DFT results

r2SCAN with HSE06 band edges gives Te vacancy in Be4Te3Se [P-4m2] (site 2f at 0.5 0.5 0.26, in the growth that favours it most) (remark: further charges may be stable) a formation energy with Fermi level at valence band top (charge +2) of 1.10 eV, a formation energy with Fermi level at valence band top (charge +1) of 2.33 eV and a formation energy with Fermi level at valence band top (charge 0) of 3.70 eV.

r2SCAN with HSE06 band edges predicts that a sulfur self-interstitial in Zn5SeS4 [I-4m2, no. 119] (in the growth limit that most favours this defect) has a formation energy with Fermi level at valence band top (charge +1) of 1.96 eV, a formation energy with Fermi level at valence band top (charge 0) of 2.49 eV and a formation energy with Fermi level at valence band top (charge -2) of 8.36 eV.

r2SCAN with HSE06 band edges predicts that a vacant bismuth site in Bi2ScGaO6 [P2_1/c, no. 14] (in the growth limit that most favours this defect) has a formation energy with Fermi level at valence band top (charge +1) of 3.63 eV and a formation energy with Fermi level at valence band top (charge -3) of 5.07 eV.

r2SCAN with HSE06 band edges predicts that Sb vacancy in Al8SbAs7 [F-43m] (in the growth that favours it most) (remark: further charges may be stable) has a formation energy with Fermi level at valence band top (charge +3) of 1.64 eV, a formation energy with Fermi level at valence band top (charge +2) of 1.69 eV, a formation energy with Fermi level at valence band top (charge +1) of 1.65 eV, a formation energy with Fermi level at valence band top (charge 0) of 2.78 eV, a formation energy with Fermi level at valence band top (charge -1) of 3.94 eV and a formation energy with Fermi level at valence band top (charge -2) of 6.09 eV.

r2SCAN+rVV10 with HSE06 band edges gives antisite gallium on the cadmium sublattice in AgCd2GaSe4 [I-42m, no. 121] (in the growth limit that most favours this defect) a formation energy with Fermi level at valence band top (charge +1) of -0.55 eV and a formation energy with Fermi level at valence band top (charge 0) of 0.88 eV.

r2SCAN with HSE06 band edges gives a nitrogen-on-silicon substitution in orthorhombic distrontium silicide [Pnma, no. 62] (in the growth limit that most favours this defect) a formation energy with Fermi level at valence band top (charge +1) of 0.58 eV, a formation energy with Fermi level at valence band top (charge 0) of 1.22 eV, a formation energy with Fermi level at valence band top (charge -1) of 2.15 eV and a formation energy with Fermi level at valence band top (charge -2) of 3.33 eV.

r2SCAN with HSE06 band edges predicts that interstitial H in AgAlO2 [Pna21] (in equilibrium with the phases into which the crystal would decompose) has a formation energy with Fermi level at valence band top (charge +1) of -0.16 eV, a formation energy with Fermi level at valence band top (charge 0) of 2.16 eV and a formation energy with Fermi level at valence band top (charge -1) of 5.17 eV.

r2SCAN with HSE06 band edges gives Mg on Zn's site in MgZnO2 [Pmc21] (in the growth that favours it most) a formation energy with Fermi level at valence band top (charge 0) of 0.15 eV.

r2SCAN+rVV10 with HSE06 band edges predicts that a hydrogen interstitial defect in Cd4Te3Se [Pmm2, no. 25] (in the growth limit that most favours this defect) has a formation energy with Fermi level at valence band top (charge +1) of 0.91 eV and a formation energy with Fermi level at valence band top (charge -1) of 3.06 eV.

r2SCAN with HSE06 band edges predicts that a germanium self-interstitial in scheelite-type hafnium germanate (in the growth limit that most favours this defect) (remark: further charges may be stable) has a formation energy with Fermi level at valence band top (charge +4) of -7.18 eV, a formation energy with Fermi level at valence band top (charge +3) of -2.89 eV, a formation energy with Fermi level at valence band top (charge +2) of -0.18 eV, a formation energy with Fermi level at valence band top (charge +1) of 3.90 eV, a formation energy with Fermi level at valence band top (charge 0) of 7.79 eV and a formation energy with Fermi level at valence band top (charge -1) of 12.34 eV.

r2SCAN+rVV10 with HSE06 band edges gives a hydrogen interstitial defect in La2CuGaSe5 [Cmc2_1, no. 36] (in the growth limit that most favours this defect) a formation energy with Fermi level at valence band top (charge +1) of 0.66 eV and a formation energy with Fermi level at valence band top (charge -1) of 2.97 eV.

r2SCAN+rVV10 with HSE06 band edges gives Ge on As's site in K3Al2As3 [P21/m] (site 2e at 0.31 0.25 0.47, in the growth that favours it most) a formation energy with Fermi level at valence band top (charge +3) of 1.29 eV, a formation energy with Fermi level at valence band top (charge +2) of 1.09 eV, a formation energy with Fermi level at valence band top (charge +1) of 0.67 eV, a formation energy with Fermi level at valence band top (charge 0) of 0.78 eV and a formation energy with Fermi level at valence band top (charge -1) of 1.38 eV.

r2SCAN with HSE06 band edges predicts that a fluorine-on-oxygen substitution in ZrTiO4 (zirconium titanate) [P2/c, no. 13] (Wyckoff position 4g (0.24, 0.08, 0.59), chemical potential limit giving the lowest defect formation energy) (remark: further charges may be stable) has a formation energy with Fermi level at valence band top (charge +1) of -3.58 eV and a formation energy with Fermi level at valence band top (charge 0) of 0.32 eV.

r2SCAN with HSE06 band edges gives interstitial O in SrNb2O6 [P21/c] (in the growth that favours it most) a formation energy with Fermi level at valence band top (charge +4) of -1.16 eV, a formation energy with Fermi level at valence band top (charge +1) of 0.98 eV, a formation energy with Fermi level at valence band top (charge 0) of 2.24 eV and a formation energy with Fermi level at valence band top (charge -2) of 7.43 eV.

r2SCAN+rVV10 with HSE06 band edges predicts that Te on Sb's site in ScSb3Te6 [R-3m] (in the growth that favours it most) has a formation energy with Fermi level at valence band top (charge +1) of 0.13 eV, a formation energy with Fermi level at valence band top (charge 0) of 0.97 eV and a formation energy with Fermi level at valence band top (charge -1) of 1.27 eV.

r2SCAN with HSE06 band edges gives Cl on O's site in Lu2Ti4O11 [C2/c] (site 8f at 0.22 0.15 0.79, in the growth that favours it most) (remark: further charges may be stable) a formation energy with Fermi level at valence band top (charge +1) of -2.00 eV.

r2SCAN+rVV10 with HSE06 band edges predicts that a lithium interstitial defect in alpha-tin monoxide [P4/nmm, no. 129] (in the growth limit that most favours this defect) has a formation energy with Fermi level at valence band top (charge +1) of 1.84 eV and a formation energy with Fermi level at valence band top (charge 0) of 2.10 eV.

r2SCAN+rVV10 with HSE06 band edges predicts that a manganese-on-silicon substitution in SiSe2 (silicon diselenide) [P2_1/c, no. 14] (4e site, x = 0.34, y = 0.15, z = 0.72, in the growth limit that most favours the defect) has a formation energy with Fermi level at valence band top (charge -1) of 2.32 eV and a formation energy with Fermi level at valence band top (charge -2) of 4.67 eV.

r2SCAN+rVV10 with HSE06 band edges predicts that a vacant selenium site in Hg4BeSe5 [I-4, no. 82] (2c site at fractional coordinates (0, 0.5, 0.25), growth optimized for forming this defect) (remark: further charges may be stable) has a formation energy with Fermi level at valence band top (charge +2) of -0.03 eV and a formation energy with Fermi level at valence band top (charge 0) of 0.87 eV.

r2SCAN with HSE06 band edges gives a carbon-on-phosphorus substitution in MgHgSi2P4 [I-4, no. 82] (in the growth limit that most favours this defect) (remark: further charges may be stable) a formation energy with Fermi level at valence band top (charge +1) of 2.36 eV and a formation energy with Fermi level at valence band top (charge -1) of 3.33 eV.

r2SCAN+rVV10 with HSE06 band edges predicts that an antimony-on-germanium substitution in layered monoclinic germanium diselenide (4e site, x = 0.16, y = 0.5, z = 0.3, in the growth limit that most favours the defect) has a formation energy with Fermi level at valence band top (charge +1) of -0.07 eV, a formation energy with Fermi level at valence band top (charge 0) of 0.95 eV and a formation energy with Fermi level at valence band top (charge -1) of 2.46 eV.

r2SCAN+rVV10 with HSE06 band edges predicts that Te on As's site in Sr3SnAs4 [Pnma] (site 4c at 0.02 0.25 0.39, in the growth that favours it most) (remark: further charges may be stable) has a formation energy with Fermi level at valence band top (charge +1) of 0.33 eV and a formation energy with Fermi level at valence band top (charge 0) of 1.32 eV.

r2SCAN with HSE06 band edges gives antisite calcium on the barium sublattice in Ba2CaTeO6 [Fm-3m, no. 225] (in the growth limit that most favours this defect) a formation energy with Fermi level at valence band top (charge +2) of 0.63 eV, a formation energy with Fermi level at valence band top (charge -1) of 5.77 eV and a formation energy with Fermi level at valence band top (charge -2) of 10.09 eV.

r2SCAN with HSE06 band edges gives a hydrogen interstitial defect in Rh2O3(II)-type alumina (in the growth limit that most favours this defect) a formation energy with Fermi level at valence band top (charge +1) of -1.36 eV, a formation energy with Fermi level at valence band top (charge 0) of 5.03 eV and a formation energy with Fermi level at valence band top (charge -1) of 9.62 eV.

r2SCAN with HSE06 band edges predicts that an oxygen self-interstitial in Bi6SeO12 [R-3, no. 148] (reservoirs: phases into which the host would decompose) has a formation energy with Fermi level at valence band top (charge +1) of 0.73 eV, a formation energy with Fermi level at valence band top (charge 0) of 1.39 eV, a formation energy with Fermi level at valence band top (charge -1) of 2.52 eV and a formation energy with Fermi level at valence band top (charge -2) of 4.50 eV.

r2SCAN with HSE06 band edges gives Mg on Sc's site in RbBaScSi3O9 [P21/c] (in the growth that favours it most) (remark: further charges may be stable) a formation energy with Fermi level at valence band top (charge +1) of 1.59 eV, a formation energy with Fermi level at valence band top (charge 0) of 1.47 eV and a formation energy with Fermi level at valence band top (charge -1) of 3.46 eV.

r2SCAN with HSE06 band edges gives a vacant magnesium site in MgPt3O6 [Cmmm, no. 65] (reservoirs: phases into which the host would decompose) (remark: further charges may be stable) a formation energy with Fermi level at valence band top (charge 0) of 2.50 eV, a formation energy with Fermi level at valence band top (charge -1) of 2.56 eV and a formation energy with Fermi level at valence band top (charge -2) of 2.79 eV.

r2SCAN with HSE06 band edges gives a hydrogen interstitial defect in orthorhombic calcium titanate (in the growth limit that most favours this defect) (remark: By its imaginary polar vibration the perfect crystal would distort at 0 K, and these numbers are for the undistorted form) a formation energy with Fermi level at valence band top (charge +1) of -1.77 eV, a formation energy with Fermi level at valence band top (charge 0) of 2.15 eV and a formation energy with Fermi level at valence band top (charge -1) of 6.78 eV.

r2SCAN with HSE06 band edges gives a vacant beryllium site in zinc-blende beryllium selenide (in the growth limit that most favours this defect) (remark: further charges may be stable) a formation energy with Fermi level at valence band top (charge +2) of 2.72 eV, a formation energy with Fermi level at valence band top (charge -1) of 2.61 eV and a formation energy with Fermi level at valence band top (charge -2) of 4.34 eV.

r2SCAN with HSE06 band edges gives a chlorine-on-oxygen substitution in Ca5Ge3O11 [P-1, no. 2] (Wyckoff position 2i (0.29, 0.99, 0.1), at the chemical potential limit that most favours the defect) (remark: further charges may be stable) a formation energy with Fermi level at valence band top (charge +1) of -1.76 eV.

r2SCAN+rVV10 with HSE06 band edges gives Zn on Sb's site in Ba2ZnSb2 [Ibam] (in the growth that favours it most) a formation energy with Fermi level at valence band top (charge +3) of 1.45 eV, a formation energy with Fermi level at valence band top (charge +2) of 1.24 eV, a formation energy with Fermi level at valence band top (charge +1) of 1.36 eV, a formation energy with Fermi level at valence band top (charge 0) of 1.82 eV, a formation energy with Fermi level at valence band top (charge -1) of 2.44 eV and a formation energy with Fermi level at valence band top (charge -2) of 3.44 eV.

r2SCAN+rVV10 with HSE06 band edges predicts that interstitial H in Ba4Bi2O [I4mm] (in the growth that favours it most) has a formation energy with Fermi level at valence band top (charge +1) of 0.90 eV and a formation energy with Fermi level at valence band top (charge -1) of 1.54 eV.